DFT-r2SCAN gives Mn4Ni15Sb [P4/mmm] a magnetization of 1.17 T and a spin polarization P at the Fermi energy of -24 %. r2SCAN+rVV10 with HSE06 band edges gives a hexagonal MoSe2(0001)/hexagonal BN(0001) heterostructure, fit 2 a valence band discontinuity ΔEv (positive if higher in MoSe2) of 1.47 eV and a conduction band discontinuity ΔEc (positive if higher in MoSe2) of -2.65 eV.